Computed values

r2SCAN predicts that tetragonal SrY₂Ru (P4/mmm) has an energy above hull of 88 meV/atom, a cohesive energy of 4.24 eV/atom and a density of 5.03 g/cm³.

r²SCAN+D3(BJ) gives rhombohedral InGaS₃ (R3m) a volume of 20.5 Å³/atom.

r²SCAN+SOC gives skutterudite RhP₃ (remark: The undoped crystal's own electrons and holes change the coefficient by 10 μV/K or more up to 10²⁰ per cm³ at 300 K, up to 10²⁰ at 600 K and up to 10²⁰ at 900 K, and the second set's often at heavier doping and lower temperature too. Those values, of which some even have their sign reversed, hang on the overlap, and on giving electrons and holes the same relaxation time. r2SCAN can close a real gap. HSE06 gives these bands no gap) a undoped carriers of each sign (300 K) of 9.6e+19 per cm³, a undoped carriers of each sign (600 K) of 1.2e+20 per cm³ and a undoped carriers of each sign (900 K) of 1.6e+20 per cm³.

r²SCAN with HSE06 band edges predicts that F vacancy in Ba2BN2F (Pnma) has a transition level above valence band (+1/0) of 2.25 eV, a transition level below conduction band (+1/0) of 1.44 eV, a transition level above valence band (0/-1) of 3.60 eV and a transition level below conduction band (0/-1) of 0.09 eV.

r2SCAN gives monoclinic CoRu₃As₈ (P2/m) a resistivity times mean free path along worst axis of 531 ×10⁻¹⁶ Ω m².

r2SCAN predicts that La2MnAgC (P4/mmm) has a permittivity at 633 nm (ε1) of 3.4 and a permittivity at 633 nm (ε2) of 14.

r²SCAN with HSE06's shift gives IGTO glass (Sn:Ga:In = 50:29:21) (remark: a learned potential made the glass) a refractive index at 633 nm of 2.049.

r2SCAN predicts that Ca2ZrIr3 (P63/mmc) has a plasma energy of 3.8 eV, a root mean square Fermi speed of 0.35 ×10⁶ m/s, a coupling weighted logarithmic mean phonon energy of 7.8 meV, a coupling weighted root mean square phonon energy of 9.3 meV, a lambda times mean square phonon energy of 170 meV² and a phonon energy below which half of lambda lies of 6.9 meV.

HSE06+D3 gives kesterite-type Cu₂ZnSiTe₄ a calculated least direct gap of 1.71 eV, a calculated band gap with spin-orbit coupling of 1.23 eV, a density of 5.94 g/cm³ and an energy above competing phases of -10 meV/atom. As measured, Cu2ZnSiTe4 (stannite, I-42m) has a density of 5.77 g/cm³ (300 K, X-ray). As measured, Cu2ZnSiTe4 (tetragonal, I-42m) has a band gap of 1.47 eV.

r2SCAN gives monoclinic Ca₃Zn₃Si (C2/m) a wavelength (dip in reflectance) of 520 nm and a reflectance (dip in reflectance) of 45 %.

HSE06 gives Be7C2N2 (Fd-3m) a magnetic moment of 0.00 μB/atom.

r²SCAN+rVV10 gives Cs6Ag2Br3Cl (C2/m) an energy above hull of 116 meV/atom, a cohesive energy of 2.70 eV/atom and a density of 3.75 g/cm³.

r2SCAN predicts that HfCr2Al5 (I4/mmm) has an interband ε2 (3 eV) of 19 and an interband ε2 (5 eV) of 11.

r2SCAN gives trigonal LaNiPdAl (P3̄m1) an electrons per atom (filled shells, La 5d) of 2.1, a band centre from the Fermi level (filled shells, La 5d) of -2.45 eV, an electrons per atom (filled shells, La 4f) of 0.2, a band centre from the Fermi level (filled shells, La 4f) of -1.96 eV, an electrons per atom (filled shells, Ni 3d) of 8.9 and a band centre from the Fermi level (filled shells, Ni 3d) of -1.90 eV.

r²SCAN+U+rVV10 gives TlAg2VCl6 (P1) an electron mass (at 9° from [011]) of 2.0 m_e, an electron mass (at 5° from the normal to the bc plane) of 5.6 m_e and an electron mass (at 14° from [01−1]) of 8.7 m_e.

r2SCAN predicts that the monoclinic Sr₄Nb₅O₁₅(1 0 0) surface (C2/m) has a surface energy of 1.43 J/m2.

AM05 gives orthorhombic Ni₃Se₂ (Cmcm) a density of states within about 0.2 eV of the Fermi level of 0.857 states/eV per atom.

r²SCAN shifted to the HSE06 gap predicts that Cu3VSe2S2 (Cmm2) has a calculated onset above band gap of 0.56 eV, an onset of direct absorption at 10 per μm of 2.50 eV, a direct absorption at 589 nm of 0.00 per μm and an efficiency of an ideal solar cell 0.5 μm thick by direct absorption of 11.5 %.

r²SCAN+SOC gives electrons as charge carriers in tetragonal AgHg₂AlS₄ (I4̄2m) (remark: The undoped crystal's own electrons and holes change the coefficient by 10 μV/K or more up to 10¹⁸ per cm³ at 900 K, and the second set's often at heavier doping and lower temperature too. Those values hang on the gap, and on giving electrons and holes the same relaxation time. r2SCAN usually makes a gap too narrow. HSE06 gives these bands a gap of 1.55 eV) a Seebeck coefficient at 300 K (doping 1e+18 per cm³) of -248 μV/K, a Seebeck coefficient at 300 K (doping 1e+19 per cm³) of -92 μV/K and a Seebeck coefficient at 300 K (doping 1e+20 per cm³) of -27 μV/K.

r2SCAN gives tetragonal Y₄IrPd₃ (P4/mmm) an interband ε2 (0.5 eV) of 38, an interband ε2 (0.75 eV) of 13, an interband ε2 (1 eV) of 12, an interband ε2 (1.25 eV) of 14, an interband ε2 (1.5 eV) of 13 and an interband ε2 (2 eV) of 8.6.

r²SCAN+rVV10 gives triclinic InPS₄ (P1̄) an elastic constant (C11) of 81.3 GPa, an elastic constant (C12) of 18.1 GPa, an elastic constant (C13) of 11.1 GPa, an elastic constant (C22) of 29.8 GPa, an elastic constant (C23) of 6.1 GPa and an elastic constant (C33) of 32.2 GPa.

r2SCAN gives tetragonal AgPt₂F₁₁ (I4/mcm) a magnetisation of 0.11 T and a spin polarisation at Fermi level of -100 %.

r2SCAN predicts that tetragonal Ba₂Au₄Zn₃In (P4̄m2) has an electrons per atom (filled shells, Ba 5p) of 6.0, a band centre from the Fermi level (filled shells, Ba 5p) of -13.77 eV, an electrons per atom (filled shells, Au 5d) of 9.8, a band centre from the Fermi level (filled shells, Au 5d) of -4.69 eV, an electrons per atom (filled shells, Zn 3d) of 10 and a band centre from the Fermi level (filled shells, Zn 3d) of -7.45 eV.

rMS-RPBEl predicts that trigonal Ba₃CaFe₂Se₉ (P3m1) (remark: not the ground state) has a density of states within about 0.4 eV of the Fermi level of 0.494 states/eV per atom and a largest spin moment on one atom of 3.083 μB.